Simulation summary

the strontium antimonide SrSb in P6_3/mmc, hexagonal was studied in r²SCAN, where its net moment per formula unit equals 0.00 μB. Within r²SCAN, HfZr2NbZn8 intermetallic in R3m, rhombohedral is found to have a total spin moment of 0.00 μB per formula unit. Within r²SCAN, the zinc beryllium oxide Zn3Be13O16 in I-43m, cubic is found to have a net magnetic moment of 0.00 μB per formula unit. BaH2S2 in R-3m, rhombohedral was studied in r²SCAN, where its total spin moment equals 0.00 μB per formula unit. the zinc indium oxide ZnIn2O4 in P4_122, tetragonal was studied in r²SCAN, where its magnetic moment equals 0.00 μB per formula unit. Within r²SCAN, HfCo3Be2 in P6/mmm (remark: the magnetic order is undecided) is found to have a magnetic moment of 0.00 μB per formula unit. Within rSCAN, the titanium vanadium oxide TiVO4 in Pmc2_1, orthorhombic (remark: other calculations of this phase find no net moment) is found to have a total magnetic moment per formula unit of 1.00 μB. Within r²SCAN, GaTiPN4 in I-4 is found to have a magnetic moment of 0.00 μB/formula unit.